Calculations on YGaN₂ in #115 with PET-OMAD-S (machine-learned potential) yield a cell volume of 57.72 Å³ and a number of formula units Z of 1.
Calculations on Ta2WCN2 in Amm2 with PET-MAD-S 1.6 (machine-learned potential) yield a unit-cell volume (Z = 2) of 128.4 Å³.
Calculations on AuPO₂ in #166 with DFT (LDA) yield a unit cell volume (hexagonal axes) of 150.4 Å³ and a number of atoms in the cell of 12.
Calculations on YRuAl₂ in #63 with PET-OMat-S (machine-learned potential) yield a unit cell volume of 303.1 Å³, a number of atoms in the cell of 16 and a volume per atom of 18.94 Å³.
Calculations on Sc3RuB7 in Cmcm with DFT (r2SCAN) yield a unit cell volume (Z = 4) of 447.5 Å³ and a volume per atom of 10.17 Å³.
With MACE-MPA-0 (machine-learned potential), we obtain for U₂RhCd₈ in #123 a unit cell volume of 263.3 Å³, a number of formula units Z of 1 and a volume per atom of 23.94 Å³.
Calculations on Na₂CuSb in #194 with rev-vdW-DF2 yield a unit cell volume (8 atoms) of 186.3 Å³.
Calculations on Hf2NbTiO8 in P-42m with MACE-MPA-0 (machine-learned potential) yield a volume of the unit cell (Z = 1) of 130.1 Å³.
Calculations on Y₂NBi in #129 with optB86b-vdW yield a conventional cell volume of 184.5 Å³ and a number of atoms in the cell of 8.
With DFT-PBEsol, we obtain for Sn₂PbSiO₈ in #65 a unit cell volume of 273.5 Å³, a number of atoms in the cell of 24 and a volume per atom of 11.40 Å³.
With DFT-PBEsol, we obtain for pyrochlore Lu2Zr2O7 in Fd-3m a unit cell volume (Z = 8) of 1108 Å³.
Calculations on NbPt in #51 with r²SCAN+SOC yield a cell volume V of 64.77 Å³ and a number of atoms in the cell of 4.
With DFT (r2SCAN), we obtain for cubic perovskite CaSnO₃ a unit-cell volume of 65.13 Å³ and a number of atoms in the cell of 5.
With DFT (LDA), we obtain for MgRuSi in #129 a unit cell volume of 96.48 Å³ and a number of formula units Z of 2.
With SevenNet-l3i5 (machine-learned potential), we obtain for TaCo3 in R-3m a cell volume (hexagonal axes) of 432.8 Å³ and a number of atoms in the cell of 36.
Calculations on ScPb₂NbO₆ in #38 with TPSS yield a volume of the conventional unit cell (20 atoms) of 281.2 Å³.